DFT results

PET-MAD-S 1.6 (machine-learned potential) run on Ga4Sb3P (space group P-43m) finished: volume of the unit cell = 212.3 Å³, number of formula units Z = 1
PET-OMat-S (machine-learned potential) run on K3NbSe2Te2 (space group Fmm2) finished: unit cell volume (32 atoms) = 1209 Å³, volume per atom = 37.78 Å³
r2SCAN+rVV10 run on Sr2ZnO2I2 (space group P-3m1) finished: unit cell volume = 200.1 Å³, number of formula units Z = 1
PBEsol run on Hg3BeS2Se2 (space group No. 35) finished: unit cell volume = 379.0 Å³, number of atoms in the cell = 16
LDA run on tetragonal Cu3AsS4 finished: unit cell volume (16 atoms) = 279.2 Å³
PBEsol run on Cu3AsSe4 (space group No. 25) finished: cell volume = 169.7 Å³, number of formula units Z = 1
PBEsol+D3 run on KLiMg2As2 (space group No. 99) finished: cell volume = 142.7 Å³, number of formula units Z = 1, volume per atom = 23.78 Å³
PET-OMat-S (machine-learned potential) run on MgS (space group No. 186) finished: cell volume = 369.6 Å³, number of formula units Z = 8
PBEsol run on LuGaO3 (space group R32) finished: cell volume (hexagonal axes, Z = 6) = 347.5 Å³, volume per atom = 11.58 Å³
rVV10 run on Pd5SnAs (space group No. 123) finished: volume of the conventional unit cell (7 atoms) = 120.5 Å³
MACE-MPA-0 (machine-learned potential) run on LiTiIrSn (space group No. 216) finished: volume of the unit cell (16 atoms) = 250.1 Å³
r2SCAN+U run on V2O5 (space group No. 135) finished: volume of the unit cell = 822.6 Å³, number of atoms in the cell = 56
r2SCAN+D3(BJ) run on Sr2CaAg3 (space group No. 164) finished: cell volume V = 327.6 Å³, number of atoms in the cell = 12, volume per atom = 27.30 Å³
HSE06 run on MgBeSnPbAs4 (space group No. 5) finished: unit cell volume (48 atoms) = 1212 Å³, volume per atom = 25.25 Å³
r2SCAN+rVV10 run on Ni2HfGa (space group Fm-3m) finished: conventional cell volume (16 atoms) = 216.3 Å³
PBEsol run on Ba2TiFeO6 (space group No. 123) finished: unit cell volume = 121.1 Å³, number of formula units Z = 1, volume per atom = 12.11 Å³